According to PET-MAD-S 1.6 (machine-learned potential), La2ScRhZn2 (I4/mmm) (remark: doubtful: the cell and its end members may not have kept one structure) has an energy of mixing from Sc3RhZn2 and La3RhZn2 in the P4/mmm structure of 64.91 meV/atom.